r2SCAN+rVV10 predicts that monoclinic OsTlNaCl6 [#5] has an energy above the hull (EAH) of 74 meV atom⁻¹, an atomization energy per atom of 3.32 eV/atom, a theoretical density of 4.16 g/cm³ and a ΔH_f (incl. SOC) of -1.091 eV/atom.
r2SCAN meta-GGA predicts that cubic NiCu6GeS8 [#216] has a DOS(E_F) of 0.70 per eV per atom.
r2SCAN+rVV10 gives a BaSnF6(01-12) [R-3]/P2O5(100) [Pnma] junction a work per unit area to separate the interface into two free surfaces of 0.418 J/m2, a d_min (film–substrate) of 2.63 Å and an interfacial dipole of -0.0777 eV.
r2SCAN+rVV10 predicts that Y5GaSe4 [I4/m] has a theoretical density of 5.69 g/cm³, an energy above the lowest-energy combination of other phases of -8 meV atom⁻¹, an atomization energy per atom of 5.41 eV/atom and a Fermi-level density of states of 0.30 per eV per atom.
r2SCAN meta-GGA predicts that Zr3RhPt2In2Al [Amm2] has a bare conduction-electron plasma energy E_p of 2.98 eV, a lowest unscreened intraband plasma energy over electric-field directions of 1.02 eV, an energy of the lowest plasmon mode of 14.59 eV, a solar absorptance of an opaque sample of 47 %, a T_vis of a 10 nm film of 18 % and a hyperbolic bandwidth of 0.41 eV.
r2SCAN meta-GGA predicts that tetragonal Al2Ag2La [#129] has an average Bader volume of La of 23.4 Å^3, an average Bader volume of Ag of 28.0 Å^3 and an average Bader volume of Al of 13.7 Å^3.
r2SCAN meta-GGA gives trigonal Ga3Ni2 [#164] a bulk modulus B_0 of 144 GPa.
r2SCAN meta-GGA gives Sc5Ge2Se2 [Cmce] a log-log slope of magnetic moment versus volume of 1.98 and a bulk modulus −V(∂P/∂V) of 81.2 GPa.